Calculated properties

Calculations on LiCa₂MnH₆ in Fm3̄m with r2SCAN shifted to the HSE06 gap yield an energy at which direct absorption first reaches 10 per micrometre of 4.35 eV, a 589 nm absorption coefficient due to k-conserving transitions of 0.00 per μm and a limiting efficiency of a 0.5-micrometre-thick solar cell based on the direct absorption spectrum of 0.3 %.
With r2SCAN+U shifted to the HSE06 gap, we obtain for Fe3Cr2Si3O12 in Cc an energy at which direct absorption first reaches 10 per micrometre of 5.65 eV, a 589 nm absorption coefficient due to k-conserving transitions of 0.00 per μm and a limiting efficiency of a 0.5-micrometre-thick solar cell based on the direct absorption spectrum of 0.1 %.
With r2SCAN shifted to the HSE06 gap, we obtain for rubidium dodecahydro-closo-dodecaborate (Rb₂B₁₂H₁₂) in Fm3̄ an energy at which direct absorption first reaches 10 per micrometre of 7.64 eV, a 589 nm absorption coefficient due to k-conserving transitions of 0.00 per μm and a limiting efficiency of a 0.5-micrometre-thick solar cell based on the direct absorption spectrum of 0.0 %.
Calculations on Rb₂LiIrF₆ in Fm3̄m with r2SCAN shifted to the HSE06 gap yield an energy at which direct absorption first reaches 10 per micrometre of 8.53 eV, a 589 nm absorption coefficient due to k-conserving transitions of 0.00 per μm and a limiting efficiency of a 0.5-micrometre-thick solar cell based on the direct absorption spectrum of 0.0 %.
With r2SCAN+rVV10 shifted to the HSE06 gap, we obtain for C14H15Cl2N3Zn in P-1 an energy at which direct absorption first reaches 10 per micrometre of 2.02 eV and a limiting efficiency of a 0.5-micrometre-thick solar cell based on the direct absorption spectrum of 18.8 %.
Calculations on cubic double perovskite strontium nickel tungstate with r2SCAN+U shifted to the HSE06 gap yield an energy at which direct absorption first reaches 10 per micrometre of 4.67 eV, a 589 nm absorption coefficient due to k-conserving transitions of 0.00 per μm and a limiting efficiency of a 0.5-micrometre-thick solar cell based on the direct absorption spectrum of 0.0 %.
Calculations on Cs₂NaCmI₆ in Fm3̄m with r2SCAN+rVV10 shifted to the HSE06 gap yield an energy at which direct absorption first reaches 10 per micrometre of 5.05 eV, a 589 nm absorption coefficient due to k-conserving transitions of 0.00 per μm and a limiting efficiency of a 0.5-micrometre-thick solar cell based on the direct absorption spectrum of 0.0 %.
With r2SCAN shifted to the HSE06 gap, we obtain for Rb₂Ag₂F₇ in P1̄ an energy at which direct absorption first reaches 10 per micrometre of 1.23 eV.